DFT results

Q: What does GGA-PBEsol give for ordered Zr₀.₅Ti₀.₅B₂ (P6/mmm, #191) ((1+1) SL)?
A: The ρ0 × λ (∥ c) is 31.79 10⁻¹⁶ Ω m².